Simulation summary

| Compound | Symmetry | System | Theory | Remark | Seebeck coefficient (1e+18 cm⁻³ doping, 300 K) [uV/K] | Seebeck coefficient (1e+19 cm⁻³ doping, 300 K) [uV/K] | Seebeck coefficient (1e+20 cm⁻³ doping, 300 K) [uV/K] | Seebeck coefficient (1e+21 cm⁻³ doping, 300 K) [uV/K] |
|---|---|---|---|---|---|---|---|---|
| BaCaMgSbP | Cmc21 | holes | r2SCAN + spin-orbit coupling | The undoped crystal's own electrons and holes change the coefficient by 10 μV/K or more up to 10¹⁸ per cm³ at 900 K, and the second set's often at heavier doping and lower temperature too. Those values hang on the gap, and on giving electrons and holes the same relaxation time. r2SCAN usually makes a gap too narrow. HSE06 gives these bands a gap of 1.19 eV | 500 | 306 | 131 | 37 |